Calculated properties

| crystal | symmetry | method | bulk modulus B_0 [GPa] |
|---|---|---|---|
| Tl2K2Rb3CsTe4 | Pm | PET-OMat-S (machine-learned potential) | 10 |